Calculated properties

Calculations on monoclinic Zr<sub>2</sub>RhAu<sub>6</sub> in C2/m, no. 12 with r2SCAN yield a (ρλ)_max (worst transport axis) of 27.2 ×10⁻¹⁶ Ω m². With HSE06 + spin-orbit coupling, we obtain for the interface of AlGaN (Al fraction 0.375) with InGaN (In fraction 0.25), pseudomorphic on ZnO(0001) (remark: this method failed a lab check: barrier for holes) a valence-band offset (Al<sub>0.375</sub>Ga<sub>0.625</sub>N minus In<sub>0.25</sub>Ga<sub>0.75</sub>N) of -0.358 eV. With r2SCAN, we obtain for Sc2WAl3 in P4/mmm (remark: the magnetic order is undecided) a maximum local magnetic moment of 0.18 μB, a saturation magnetization of 0.03 T, a spin polarization ratio at the Fermi energy (absolute value) of 13 % and an E(lowest non-FM order) − E(FM) of 0.0 meV per magnetic atom. Calculations on hexagonal PtPd in P6<sub>3</sub>/mmc, no. 194 (constrained to the PtAu lattice) with r2SCAN yield a density of states within about 0.2 eV of the Fermi energy of 1.962 states/eV per atom, a ⟨v<sub>F</sub>⟩ of 2.858 10⁵ m/s, a free-carrier plasma energy averaged over all directions of 6.075 eV, a bare in-plane plasma frequency ω<sub>p</sub>,ab of 6.854 eV, a c-axis Drude plasma frequency of 4.096 eV and an orientation-averaged ρλ product of 5.181 10⁻¹⁶ Ω m². Calculations on an As-on-In substitution in Cu3Au-type Pt<sub>3</sub>In (1 out of 8) with optB88-vdW yield a density of states within about 0.4 eV of the Fermi energy of 0.633 states/eV per atom. With r2SCAN, we obtain for orthorhombic YScZn<sub>10</sub> in Pmmm, no. 47 a Fermi-level density of states of 0.30 per eV per atom. With r²SCAN+U, we obtain for LiCuNiF6 in P42nm an energy above hull (E<sub>hull</sub>) of 0.0 meV atom⁻¹ and a density ρ of 4.30 g/cc. With r²SCAN+rVV10, we obtain for triclinic C<sub>8</sub>H<sub>5</sub>N<sub>4</sub>NaO<sub>4</sub> in P-1, no. 2 a C<sub>45</sub> of 0.7 GPa, a C<sub>46</sub> of -4.6 GPa and a C<sub>56</sub> of -1.8 GPa. With HSE06 + spin-orbit coupling, we obtain for electrons in the conduction band of tetragonal BiCuOS in P4/nmm, no. 129 a maximum PF/τ at 300 K with a Seebeck coefficient of at least 100 μV/K in magnitude of 2.3 ×10¹⁰ W/(m K² s), a maximum PF/τ at 600 K with a Seebeck coefficient of at least 100 μV/K in magnitude of 16 ×10¹⁰ W/(m K² s) and a maximum PF/τ at 900 K with a Seebeck coefficient of at least 100 μV/K in magnitude of 47 ×10¹⁰ W/(m K² s). Calculations on HfPd6Sn in P4/mmm with r2SCAN yield a modulus of rigidity (G) of 76 GPa and a tensile modulus of 199 GPa. With TASK, we obtain for CrCdGaF6 in P312 a hole effective mass (harmonic mean over directions) of 2.792 m₀ and a maximum local spin moment of 3.024 μB. Calculations on β-Ta<sub>2</sub>N(11-2-1)/rhombohedral PdCoO<sub>2</sub>(01-15) with r²SCAN+rVV10 yield an ideal work of separation (W<sub>sep</sub>) of 3.64 J/m^2, a minimum interfacial distance of 1.95 Å and a ΔΦ (Ta<sub>2</sub>N relative to PdCoO<sub>2</sub>) of 0.00 eV.